r2SCAN gives NbAgSrO4 (space group Pc, monoclinic) a cell volume of 821.5 Å³, a number of formula units Z of 8 and a volume per atom of 14.67 Å³.
vdW-DF-cx gives alpha-Bi2O3 a cell volume (Z = 4) of 325.2 Å³ and a volume per atom of 16.26 Å³.
r²SCAN+D3(BJ) gives Hg3MgS2Se2 (space group Fmm2, orthorhombic) a cell volume (32 atoms) of 845.0 Å³.
PET-OMat-S+D3(BJ) (machine-learned potential) predicts that PdK2C2 (space group P-3m1, trigonal) has a cell volume (Z = 1) of 117.6 Å³.
SevenNet-l3i5 (machine-learned potential) gives hexagonal Laves phase NbFe2 a cell volume (12 atoms) of 156.5 Å³.
r²SCAN+rVV10 predicts that VIn2AsSe6 (space group P21/m, monoclinic) has a cell volume (20 atoms) of 497.6 Å³.
r2SCAN gives AlZn2Rh3 (space group Cmmm, orthorhombic) a cell volume of 317.5 Å³ and a number of atoms in the cell of 24.
r2SCAN predicts that MoPd15Se32 (space group P-1, triclinic) has a cell volume of 1001 Å³, a number of formula units Z of 1 and a volume per atom of 20.85 Å³.
r²SCAN+D3(BJ)-ATM predicts that TiZnLu2O6 (space group R-3, rhombohedral) has a cell volume (hexagonal axes, Z = 3) of 344.4 Å³ and a volume per atom of 11.48 Å³.
r2SCAN predicts that NaLaC2O6 (space group Pmc21, orthorhombic) has a cell volume of 239.4 Å³ and a number of atoms in the cell of 20.
MACE-MPA-0 (machine-learned potential) predicts that β-CrPO4 (remark: not the ground state) has a cell volume (24 atoms) of 259.6 Å³.
r2SCAN predicts that Co6Ru (space group R-3, rhombohedral) has a cell volume (hexagonal axes, 21 atoms) of 240.3 Å³.